First-principles data

crystal	symmetry	case	theory	remark	conduction-band effective mass [m₀]
Sc2TeO6	P321, no. 150	-	r2SCAN meta-GGA	-	0.98
C3H7NS	P2_12_12_1, no. 19	-	r2SCAN+rVV10	-	2.20
KCsTeSe	P3m1, no. 156	-1.2% axial strain in the [11-20] direction	mTASK	-	0.50
Mn3Nb(PO4)4	P1	-	r2SCAN+U	-	19.00
NbBiF10	P-1, no. 2	-	r2SCAN+rVV10	-	2.10
SnCd2K2Te4	C2/m, no. 12	-	r2SCAN+rVV10	-	0.34
TiLiNO	P-6m2, no. 187	-	rMS-RPBEl	doubtful	0.73
Cs2Cu2AuI6	C2/m	-	r2SCAN+rVV10	-	0.72
Al2MgSiO6	R-3, no. 148	-	optB88-vdW	-	0.39
CO2	Pbcn	at 6 GPa	HSE06+D3	-	0.80
C16H10ZnN4O2	P-1, no. 2	at 3 GPa	r2SCAN+D3(BJ)	doubtful	5.89
CdBiO2Cl	P2_1/m, no. 11	-	r2SCAN+rVV10	-	0.70
MgN2H6Br2	Pnma, no. 62	-	r2SCAN+rVV10	-	0.36
RuMg2H6	Fm-3m, no. 225	-	r2SCAN meta-GGA	-	0.71
cobaltaustinite (CaCoAsO5H)	-	-	r2SCAN+U	-	0.52
Zr6K2O13	C2/m, no. 12	-	r2SCAN meta-GGA	-	2.70
Bi2Ni4Ti3Sb2	I-42m, no. 121	-	r2SCAN meta-GGA	-	1.20
Ruddlesden–Popper Sn2Ba3O7	-	-	r2SCAN meta-GGA	-	0.39
Ru2MgSr6O12	C2/m, no. 12	-	r2SCAN meta-GGA	-	6.90
ordered Ba0.5Sr0.5Te	R-3m, no. 166	-	r2SCAN+rVV10	-	0.37
Cu3MgO6H6Cl2	R-3m, no. 166	-	r2SCAN meta-GGA	-	42.00
C12H12S4	P2_1/c, no. 14	at 2 GPa	DFT-LDA	-	6.78
WScCa2O6	P2_1/c, no. 14	-	r2SCAN+U	-	1.10
Co2NiO6	Cmce, no. 64	-	r2SCAN+U+rVV10	-	2.00
NaNCO	Cm, no. 8	-	r2SCAN+rVV10	-	0.64
Ca5Sb2Te2	Cmce	-	r2SCAN+rVV10	-	1.10
C5H3BrN2Se2	P1, no. 1	at 4 GPa	r2SCAN+D3(BJ)	-	0.87
CuCaTeF	P4/nmm, no. 129	-	vdW-DF3-opt2	doubtful	0.24
Ba4BiInO8	Cmmm	-	r2SCAN meta-GGA	-	0.61
LiSr2BiS4	Imma	-	r2SCAN meta-GGA	-	0.41
Sn3S5Se	P31m, no. 157	free-standing 2D crystal, N = 2 layers	HSE06+D3	-	0.35
Ag2SrGeS4	I222, no. 23	-	HSE06 hybrid DFT	-	0.25